First-principles data

r2SCAN gives BaTaO3 in Pm-3m a first-step mass gain due to Cu uptake of 4.3 %.